[PET-OMat-S (machine-learned potential)] Be2S3Se3Zn4 (space group Cm, monoclinic): cell volume V = 474.0 Å³, number of formula units Z = 2, volume per atom = 19.75 Å³
[DFT (PBEsol)] Ge2Ni2PdW (space group P4mm, tetragonal): cell volume V = 80.32 Å³, number of formula units Z = 1
[optB88-vdW] BeHg3S2Te2 (space group R3m, rhombohedral): cell volume V (hexagonal axes, Z = 3) = 672.1 Å³, volume per atom = 28.00 Å³
[DFT-LDA] Hg4PbS5 (space group Imm2, orthorhombic): cell volume V (20 atoms) = 512.1 Å³
[HSE06 hybrid DFT] HNb2 (space group C2/m, monoclinic): cell volume V = 75.91 Å³, number of atoms in the cell = 6
[DFT (PBE)] wurtzite cadmium(II) selenide (space group P63mc, hexagonal): cell volume V = 119.7 Å³, number of atoms in the cell = 4
[optB88-vdW] Mg4Rh3Ir (space group R-3m): cell volume V (hexagonal axes) = 360.5 Å³, number of formula units Z = 3
[DFT (PBEsol)] Ag4As4Au3Cu (space group I-42m, tetragonal): cell volume V (24 atoms) = 430.5 Å³, volume per atom = 17.94 Å³
[DFT (PBEsol)] Hf2Fe4SnC (space group P4/mmm): cell volume V (Z = 1) = 101.5 Å³
[r2SCAN+SOC] PtIn2 (space group Fm-3m): cell volume V (12 atoms) = 261.5 Å³, volume per atom = 21.79 Å³
[r2SCAN meta-GGA] AgZn4 (space group Immm, orthorhombic): cell volume V = 148.4 Å³, number of atoms in the cell = 10
[r2SCAN+D4] BiCl2O2Y (space group Imma, orthorhombic): cell volume V (Z = 4) = 425.8 Å³, volume per atom = 17.74 Å³
[r2SCAN meta-GGA] CsRuSe2 (space group C2/c, monoclinic): cell volume V (16 atoms) = 520.3 Å³
[r2SCAN meta-GGA] EuGeHRh (space group P4/nmm, tetragonal): cell volume V (8 atoms) = 134.2 Å³
[r2SCAN+rVV10] ZnFeAl2Te6 (space group P1): cell volume V (Z = 2) = 594.2 Å³, volume per atom = 29.71 Å³
[r2SCAN+U] CrF6Zr (space group I4/mmm, tetragonal): cell volume V (Z = 2) = 279.2 Å³, volume per atom = 17.45 Å³